Calculated properties

crystal & space group & method & result \\
\hline
Ni6EuS8 & R-3, rhombohedral & DFT-r2SCAN & E_above_hull 92 meV atom⁻¹; cohesion energy 4.24 eV/atom; DOS at EF 0.40 per eV per atom; band-structure Sommerfeld coefficient γ_band 14.2 mJ/(mol K²); mass density 5.09 g/cm^3 \\
KYbS2 & R-3m & DFT-r2SCAN & E_above_hull 0.0 meV atom⁻¹; cohesion energy 4.13 eV/atom; DOS at EF 0.48 per eV per atom; band-structure Sommerfeld coefficient γ_band 4.48 mJ/(mol K²); mass density 4.54 g/cm^3; formation energy with SOC -1.963 eV/atom \\
Zn6AuAg2 & C2/c, monoclinic & DFT-r2SCAN & E_above_hull 69 meV atom⁻¹; cohesion energy 2.04 eV/atom; DOS at EF 0.25 per eV per atom; band-structure Sommerfeld coefficient γ_band 5.31 mJ/(mol K²); mass density 9.74 g/cm^3; formation energy with SOC -0.044 eV/atom \\
MnPd2Ag & P4/mmm & DFT-r2SCAN & E_above_hull 7 meV atom⁻¹; cohesion energy 3.91 eV/atom; DOS at EF 0.31 per eV per atom; band-structure Sommerfeld coefficient γ_band 2.96 mJ/(mol K²); mass density 10.11 g/cm^3 \\
Pu2NiTlS4 & Cmcm, orthorhombic & DFT-r2SCAN & E_above_hull 23 meV atom⁻¹; cohesion energy 4.62 eV/atom; DOS at EF 0.34 per eV per atom; band-structure Sommerfeld coefficient γ_band 6.40 mJ/(mol K²); mass density 7.74 g/cm^3; formation energy with SOC -1.455 eV/atom \\
Bi3Pd5Ca2 & Cmc21, orthorhombic & DFT-r2SCAN & E_above_hull 34 meV atom⁻¹; cohesion energy 3.71 eV/atom; DOS at EF 0.37 per eV per atom; band-structure Sommerfeld coefficient γ_band 8.7 mJ/(mol K²); mass density 9.52 g/cm^3; formation energy with SOC -0.519 eV/atom \\
Sr3CaAu6Sn4 & R-3m & DFT-r2SCAN & E_above_hull 34 meV atom⁻¹; cohesion energy 3.62 eV/atom; DOS at EF 0.35 per eV per atom; band-structure Sommerfeld coefficient γ_band 11.5 mJ/(mol K²); mass density 9.43 g/cm^3; formation energy with SOC -0.689 eV/atom \\
In15Sc4Y & P4/mmm, tetragonal & DFT-r2SCAN & E_above_hull 1 meV atom⁻¹; cohesion energy 3.23 eV/atom; DOS at EF 0.46 per eV per atom; band-structure Sommerfeld coefficient γ_band 21.4 mJ/(mol K²); mass density 7.17 g/cm^3 \\
Al3Ag2Sr & P6/mmm, hexagonal & DFT-r2SCAN & E_above_hull 0.0 meV atom⁻¹; cohesion energy 3.35 eV/atom; DOS at EF 0.26 per eV per atom; band-structure Sommerfeld coefficient γ_band 3.66 mJ/(mol K²); mass density 5.27 g/cm^3 \\
Co8MnHf3 & R3m, rhombohedral & DFT-r2SCAN & E_above_hull 12 meV atom⁻¹; cohesion energy 5.28 eV/atom; DOS at EF 0.87 per eV per atom; band-structure Sommerfeld coefficient γ_band 24.5 mJ/(mol K²); mass density 11.1 g/cm^3; formation energy with SOC -0.271 eV/atom \\
GaRhEr & Pnma, orthorhombic & DFT-r2SCAN & E_above_hull 0.0 meV atom⁻¹; DOS at EF 0.53 per eV per atom; band-structure Sommerfeld coefficient γ_band 3.78 mJ/(mol K²); mass density 10.28 g/cm^3 \\
YZnIn & Imm2 & DFT-r2SCAN & E_above_hull 44 meV atom⁻¹; cohesion energy 3.21 eV/atom; DOS at EF 0.46 per eV per atom; band-structure Sommerfeld coefficient γ_band 3.24 mJ/(mol K²); mass density 6.56 g/cm^3 \\
Ag2PdMg6 & P-3m1, trigonal & DFT-r2SCAN & E_above_hull 38 meV atom⁻¹; cohesion energy 2.48 eV/atom; DOS at EF 0.30 per eV per atom; band-structure Sommerfeld coefficient γ_band 6.39 mJ/(mol K²); mass density 4.63 g/cm^3 \\
Rh4Sc5Si10 & P4/mbm, tetragonal & DFT-r2SCAN & E_above_hull 32 meV atom⁻¹; cohesion energy 5.52 eV/atom; DOS at EF 0.39 per eV per atom; band-structure Sommerfeld coefficient γ_band 17.5 mJ/(mol K²); mass density 4.95 g/cm^3 \\
Sc2HfRu3Ge3 & Amm2 & DFT-r2SCAN & E_above_hull 0.0 meV atom⁻¹; cohesion energy 5.83 eV/atom; DOS at EF 0.37 per eV per atom; band-structure Sommerfeld coefficient γ_band 7.83 mJ/(mol K²); mass density 9.01 g/cm^3; formation energy with SOC -0.838 eV/atom \\
BiGaPd4 & Pmna, orthorhombic & DFT-r2SCAN & E_above_hull 96 meV atom⁻¹; cohesion energy 3.95 eV/atom; DOS at EF 0.38 per eV per atom; band-structure Sommerfeld coefficient γ_band 5.40 mJ/(mol K²); mass density 11.29 g/cm^3; formation energy with SOC -0.328 eV/atom \\
Rh6NiCr & P4/mmm, tetragonal & DFT-r2SCAN & E_above_hull 9 meV atom⁻¹; cohesion energy 5.17 eV/atom; DOS at EF 0.92 per eV per atom; band-structure Sommerfeld coefficient γ_band 17.36 mJ/(mol K²); mass density 11.35 g/cm^3 \\
AgMnIn2Se4 & Fmm2 & r²SCAN+rVV10 & E_above_hull 113 meV atom⁻¹; cohesion energy 3.39 eV/atom; DOS at EF 0.19 per eV per atom; band-structure Sommerfeld coefficient γ_band 3.52 mJ/(mol K²); mass density 5.38 g/cm^3 \\
PdRh2Mo & Pmmn, orthorhombic & DFT-r2SCAN & E_above_hull 41 meV atom⁻¹; cohesion energy 5.32 eV/atom; DOS at EF 0.72 per eV per atom; band-structure Sommerfeld coefficient γ_band 6.76 mJ/(mol K²); mass density 11.87 g/cm^3 \\
Au4CaBa & P6/mmm, hexagonal & DFT-r2SCAN & E_above_hull 0.0 meV atom⁻¹; cohesion energy 3.76 eV/atom; DOS at EF 0.28 per eV per atom; band-structure Sommerfeld coefficient γ_band 3.96 mJ/(mol K²); mass density 10.51 g/cm^3; formation energy with SOC -0.784 eV/atom \\
TlCrTe2 & P-3m1 & r²SCAN+rVV10 & E_above_hull 0.0 meV atom⁻¹; cohesion energy 3.21 eV/atom; DOS at EF 0.15 per eV per atom; band-structure Sommerfeld coefficient γ_band 1.44 mJ/(mol K²); mass density 7.47 g/cm^3; formation energy with SOC -0.399 eV/atom \\
La2CuAu3Si4 & P-4m2 & DFT-r2SCAN & E_above_hull 43 meV atom⁻¹; cohesion energy 4.70 eV/atom; DOS at EF 0.35 per eV per atom; band-structure Sommerfeld coefficient γ_band 8.3 mJ/(mol K²); mass density 9.06 g/cm^3; formation energy with SOC -0.664 eV/atom \\
IrNi6V & Amm2, orthorhombic & DFT-r2SCAN & E_above_hull 37 meV atom⁻¹; cohesion energy 5.09 eV/atom; DOS at EF 0.94 per eV per atom; band-structure Sommerfeld coefficient γ_band 17.60 mJ/(mol K²); mass density 10.94 g/cm^3; formation energy with SOC -0.131 eV/atom \\
Y3SiS2 & P-3m1 & DFT-r2SCAN & E_above_hull 67 meV atom⁻¹; cohesion energy 5.64 eV/atom; DOS at EF 0.29 per eV per atom; band-structure Sommerfeld coefficient γ_band 4.14 mJ/(mol K²); mass density 4.37 g/cm^3 \\